Simulation summary

r2SCAN predicts that Zr5Sn2N4 [P-3m1] has a unit cell volume of 173.0 Å³ and a number of formula units Z of 1. r2SCAN predicts that MoCo2B4 [Immm] has a cell volume V (Z = 2) of 113.4 Å³. PET-MAD-S 1.6 (machine-learned potential) gives In2AlP3 [Imm2] a conventional cell volume of 286.0 Å³ and a number of formula units Z of 2. r2SCAN gives Ba7CaYFe [R-3m] a unit cell volume (hexagonal axes) of 3249 Å³ and a number of atoms in the cell of 60.